Task: give the experimental result for CoBe5 (UNi5 type, F-43m, Z = 4).
Answer: cell volume V 200 Å³